Computed values

Crystal  Space group  Method  Result
Au₄YSb  F-43m, no. 216  DFT (r2SCAN)  electrons per atom (filled shells, Sb 5p) 3.7; band centre from the Fermi level (filled shells, Sb 5p) -3.03 eV
Cs₆SBr₄  R-3c, no. 167  r2SCAN+rVV10  electrons per atom (filled shells, Cs 5p) 6.0; band centre from the valence band top (filled shells, Cs 5p) -8.62 eV; electrons per atom (filled shells, S 3p) 5.5; band centre from the valence band top (filled shells, S 3p) -0.08 eV; electrons per atom (filled shells, Br 4p) 5.8; band centre from the valence band top (filled shells, Br 4p) -2.71 eV
Ti₂PbCaO₆  Amm2, no. 38  DFT (r2SCAN)  electrons per atom (filled shells, O 2p) 5.0; band centre from the valence band top (filled shells, O 2p) -2.48 eV
SnNbHf₂  P4/mmm, no. 123  DFT (r2SCAN)  electrons per atom (filled shells, Sn 5p) 3.0; band centre from the Fermi level (filled shells, Sn 5p) -2.94 eV